Computed values

Sc₄Ga₂O (I4/mmm, no. 139) by r²SCAN+rVV10 => bulk modulus 96 GPa
Mn₃Sc₄Cr₂O₁₂ (I4₁/amd, no. 141) by DFT-r2SCAN => largest atomic moment 4.02 μB, magnetisation 0.43 T, lead of parallel spins over the best other order -31 meV per magnetic atom